Calculated properties

Cu3PAs [P-6m2] by PET-MAD-S 1.6 (machine-learned potential) -> cell volume (Z = 1) 85.27 Å³
BaMoBiO6 [P312] by PBEsol+U -> cell volume 148.7 Å³, number of formula units Z 1